Computed values

Within MACE-MPA-0+D3(BJ) (machine-learned potential), Zn2Cd2SSeTe2 in P-4 is found to have a volume of the unit cell (16 atoms) of 438.7 Å³.
TaTi2Al6 in C222 was studied in DFT-PBEsol, where its volume of the unit cell (18 atoms) equals 296.6 Å³ and its volume per atom equals 16.48 Å³.
Within DFT (LDA), the Ta-Nb compound Ta3Nb5 in Pmmm, No. 47 is found to have a volume of the unit cell (8 atoms) of 137.6 Å³.
HfWO5 in I4mm was studied in LDA+U, where its volume of the unit cell equals 263.8 Å³ and its number of formula units Z equals 2.